Calculated properties

## Cr₆AlSi (P4/mmm, no. 123)
PET-OMat-S (machine-learned potential) results
unit-cell volume (8 atoms): 99.76 Å³
volume per atom: 12.47 Å³

## Hf₃Ti₅Co₄Au₄ (Cm, no. 8)
r2SCAN results
unit cell volume: 516.9 Å³
number of atoms in the cell: 32
volume per atom: 16.15 Å³

## Li₇Mn₂₀O₄₀ (Cm, no. 8)
r2SCANh results
volume of the unit cell (Z = 2): 1365 Å³

## MgLu₂Al (Fm3̄m, no. 225)
r2SCAN results
unit cell volume: 367.7 Å³
number of atoms in the cell: 16

## BaPtTeO₆ (P312, no. 149)
PET-OMat-S (machine-learned potential) results
volume of the conventional unit cell: 144.2 Å³
number of formula units Z: 1
volume per atom: 16.02 Å³

## Ag₄Ga₃ (I4mm, no. 107)
PBEsol results
cell volume V: 234.4 Å³
number of formula units Z: 2

## Ti6ZnIn (P-6m2)
r2SCAN results
unit cell volume: 138.6 Å³
number of atoms in the cell: 8

## Cd2MgSe2Te (P3m1)
PBEsol results
volume of the conventional unit cell (6 atoms): 178.2 Å³

## Zn₃O (C2, no. 5)
r2SCAN results
unit cell volume (160 atoms): 2118 Å³

## MgZrAg₂ (Fm3̄m, no. 225)
r2SCAN results
cell volume (Z = 4): 303.2 Å³

## InTlF₆ (R3̄, no. 148)
PET-MAD-S 1.6 (machine-learned potential) results
remark: doubtful: it relaxed to a cell whose proportions differ from the given one's by over 8%
unit cell volume (hexagonal axes): 359.0 Å³
number of atoms in the cell: 24

## YTiSi (P4/nmm, no. 129)
r2SCAN results
conventional cell volume (6 atoms): 124.1 Å³

## Zr₂Ge (P4/nmm, no. 129)
r2SCAN results
volume of the conventional unit cell: 121.0 Å³
number of formula units Z: 2

## HfZrMo₂Ge₂ (I4mm, no. 107)
r2SCAN+SOC results
unit cell volume (12 atoms): 210.3 Å³

## InBN2 (P3m1)
PET-MAD-S 1.6 (machine-learned potential) results
cell volume V: 42.19 Å³
number of atoms in the cell: 4

## rocksalt LaS (Fm3̄m, no. 225)
PBE results
volume of the unit cell: 203.0 Å³
number of atoms in the cell: 8
volume per atom: 25.38 Å³

## RuNi2Cu (P-6m2)
r2SCAN results
conventional cell volume: 46.58 Å³
number of formula units Z: 1

## Li₂Zr₃N₄ (P3̄m1, no. 164)
r2SCAN results
cell volume (9 atoms): 100.8 Å³

## Pb₃SnO (Pm3̄m, no. 221)
r2SCAN results
unit-cell volume (5 atoms): 128.6 Å³

## CsRb2Ag3As2 (R-3m)
r2SCAN results
unit cell volume (hexagonal axes, Z = 3): 741.1 Å³
volume per atom: 30.88 Å³

## V₃Mo₃Sb₂ (R32, no. 155)
HISS results
cell volume V (hexagonal axes): 362.9 Å³
number of atoms in the cell: 24

## Nb₂Ga (P6̄2m, no. 189)
PET-OMAD-S (machine-learned potential) results
unit cell volume (9 atoms): 152.1 Å³

## NaLiBa₂F₆ (Fm3̄m, no. 225)
r2SCAN0 results
conventional cell volume: 534.4 Å³
number of atoms in the cell: 40

## Ti₃Sn₂O₈ (R3̄m, no. 166)
r2SCAN results
conventional cell volume (hexagonal axes): 624.4 Å³
number of formula units Z: 3